compound  functional  valence band offset of GeO2 with respect to BaTiO3 [eV]  conduction band offset of GeO2 with respect to BaTiO3 [eV]
P42/mnm GeO2(100) on Amm2 BaTiO3(100)  r2SCAN+rVV10 with HSE06 band edges  -0.84  -0.60